First-principles data

At the GGA-PBEsol level, HfTaZrN3 (space group P3m1) shows a unit cell volume (6 atoms) of 67.01 Å³ and a volume per atom of 11.17 Å³. At the DFT-LDA level, TiF3 (titanium(III) fluoride) (space group Pm-3m) (remark: doubtful: the cell isn't fully relaxed) shows a unit cell volume (4 atoms) of 56.69 Å³. According to DFT-LDA, zincblende zinc(II) selenide (space group F-43m) has a unit cell volume of 172.5 Å³ and a number of atoms in the cell of 8. According to MACE-MPA-0 (machine-learned potential), CaNiOS (space group Cmc21) has a unit cell volume (Z = 4) of 277.3 Å³ and a volume per atom of 17.33 Å³. At the mBEEF level, Sc6RuSe2 (space group P-62m) shows a unit cell volume of 182.1 Å³ and a number of formula units Z of 1. According to PBE+D3(BJ), ordered GaSe0.5S0.5 (space group C2/m) has a unit cell volume of 744.0 Å³, a number of atoms in the cell of 32 and a volume per atom of 23.25 Å³. According to r²SCAN, Sc2SbS (space group Pnma) has a unit cell volume of 353.3 Å³, a number of formula units Z of 4 and a volume per atom of 22.08 Å³. At the r2SCAN+U level, CuNiO2 (space group I41/amd) shows a unit cell volume of 150.2 Å³, a number of formula units Z of 4 and a volume per atom of 9.390 Å³.